| Formula | Symmetry | Method | Static ε$_{r}$ |
|---|---|---|---|
| Na$_{3}$LiTi$_{2}$O$_{6}$ | P1 | HSE | 10.8 |
| ThSe2 | P-62m | r²SCAN | 34.1 |
| BeZnS$_{2}$ | P3m1 | GGA-PBEsol | 8.1 |
| tin(II) monofluorophosphate | P1 | r²SCAN | 5.9 |